Calculated properties

[CHGNet 0.3.0 (machine-learned potential)] RuCo2Ni3Al6 in P2/m: volume = 12.2 Å³ per atom
[r2SCAN+rVV10] Cs2SrH4 in I4/mmm: energy above hull = 23 meV/atom, cohesive energy = 2.28 eV/atom, density = 3.32 g/cm³
[r2SCAN+rVV10] Cs2AgCuBr4 in Fddd: volume = 33.9 Å³ per atom
[GGA-PBEsol] MgPtCuIn(110) in F-43m, film 6.7 angstroms in thickness: work function = 4.33 eV
[r2SCAN+rVV10] Pnma Ir3Si4(100) on Fm-3m Cu(111), fit 2: work of separation = 3.18 J/m², shortest distance across = 2.22 Å, contact potential = -0.0540 eV
[r2SCAN and r2SCAN+rVV10] Y5AgSe8 in F-43m: largest Pockels coefficient = 0.18 pm/V, largest n3r = 2.61 pm/V, largest n3r over the permittivity along the field = 0.22 pm/V, refractive index = 2.458
[r2SCAN+U] NiSiO3 in C2/c, 600 K: median speed (heat carriers along the worst direction) = 2.6 km/s, median lifetime (heat carriers along the worst direction) = 2.4 ps
[r2SCAN meta-GGA] quartz-type BAsO4 in P3121: energy above hull = 30 meV/atom, cohesive energy = 5.20 eV/atom, density = 4.00 g/cm³; vs observed: density = 4.004 g/cm³ (high-pressure trigonal, quartz type, calculated from X-ray cell)
[mBEEF] Sn7S6Se in R-3: volume = 25.2 Å³ per atom
[r2SCAN meta-GGA] Pd7PbP2 in I4/mmm, +2.4% biaxial strain parallel to (001): volume = 16.4 Å³ per atom
[HSE06 hybrid DFT] Y5BiSb4 in R-3m: calculated band gap = 0.00 eV
[r2SCAN meta-GGA] Nb3Al2Mo4 in P-3m1, -4.5% uniaxial strain along [1-100]: mean transverse strain = 1.634 %
[r2SCAN meta-GGA] Sm4N2S3 in C2/m, 300 K: cubic forces at classical thermal displacements percent of harmonic = 15, four phonon percent of heat carrying phonons scattering = 7, tunnelling percent of conductivity = 1
[r2SCAN meta-GGA] TaNb6Al in Pm-3: nearest neighbours (Nb–Nb) = 2.59 Å, nearest neighbours (Ta–Nb) = 2.92 Å, nearest neighbours (Nb–Al) = 2.93 Å
[r2SCAN with HSE06 band edges] LiNb3O8 in Cmcm, carbon-on-oxygen substitution, crystallographic site 4c, frac. coords. [0, 0.79, 0.25]: transition level above valence band (+4/+3) = 2.70 eV
[r2SCAN meta-GGA] IrOs2SbTe5 in Pnma: formation energy = -0.20 eV per atom